Computed values

At the DFT-PBEsol level, CaLaAl4 [No. 216] shows a unit cell volume of 512.5 Å³, a number of formula units Z of 4 and a volume per atom of 21.36 Å³.